[r2SCAN+rVV10] RbHgAuSe2 [Pccm]: conventional cell volume (10 atoms) = 325.5 Å³, volume per atom = 32.55 Å³
[r2SCAN] intermetallic BaRhIrSn2 [P4/nmm]: unit cell volume (Z = 2) = 233.3 Å³
[r2SCAN] ScRh6Ge4 [P-6m2]: unit cell volume = 165.7 Å³, number of atoms in the cell = 11, volume per atom = 15.06 Å³
[r2SCAN+rVV10] Li2AgSb (lithium silver antimonide) [F-43m]: volume of the conventional unit cell (16 atoms) = 285.1 Å³
[r2SCAN+rVV10] CsAuO2 [Cmcm]: cell volume V = 378.7 Å³, number of formula units Z = 4
[MACE-MPA-0 (machine-learned potential)] reidite (ZrSiO4): unit cell volume = 246.2 Å³, number of atoms in the cell = 24
[EAM (force field)] intermetallic Co2Pt3NiCu2 [P-1]: unit cell volume = 98.11 Å³, number of formula units Z = 1
[LDA] intermetallic TiNbAl [P6_3/mmc]: unit cell volume (Z = 2) = 95.44 Å³, volume per atom = 15.91 Å³
[r2SCAN] Y5Co5Al [Cmcm]: volume of the unit cell (44 atoms) = 878.2 Å³
[r2SCAN] PdCs2Cl4F [Amm2]: unit-cell volume = 497.9 Å³, number of atoms in the cell = 16
[rev-vdW-DF2] BiSb (bismuth antimonide) [R3m]: cell volume V (hexagonal axes, Z = 3) = 201.6 Å³
[PET-OMat-S (machine-learned potential)] intermetallic CoNiCu [P3m1]: unit cell volume (Z = 1) = 33.40 Å³, volume per atom = 11.13 Å³